DFT (r2SCAN) predicts that the CoPtAl(0 1 1) surface in Cmcm (remark: perhaps lowered by a distortion) has a surface energy γ of 1.85 J m⁻².